{"formula": "monoclinic K2GeO3", "sg": "C2/c", "xc": "PBE", "unit cell volume (24 atoms) [Å³]": 475.1}
{"formula": "hexagonal calcium lithium phosphide CaLiP", "sg": "P6_3/mmc", "xc": "rMS-RPBEl", "unit cell volume (6 atoms) [Å³]": 120.0, "volume per atom [Å³]": 20.00}
{"formula": "orthorhombic copper iodide CuI", "sg": "Pbam", "xc": "r2SCAN+rVV10", "unit cell volume (Z = 8) [Å³]": 418.9, "volume per atom [Å³]": 26.18}
{"formula": "cubic sodium europium rhenium hydride NaEu2ReH6", "sg": "Fm-3m", "xc": "r2SCAN", "unit cell volume [Å³]": 467.2, "number of formula units Z": 4}
{"formula": "RbMgAgTe2", "sg": "I-4m2", "xc": "PBEsol", "unit cell volume [Å³]": 307.6, "number of atoms in the cell": 10, "volume per atom [Å³]": 30.76}
{"formula": "SrRu2S6", "sg": "P-31m", "xc": "LAK", "unit cell volume (9 atoms) [Å³]": 178.9}
{"formula": "trigonal Ta2NSe2", "sg": "P-3m1", "xc": "r2SCAN+rVV10", "unit cell volume (Z = 1) [Å³]": 86.50}
{"formula": "marcasite-type OsP2", "sg": "Pnnm", "xc": "LDA", "unit cell volume [Å³]": 85.95, "number of formula units Z": 2}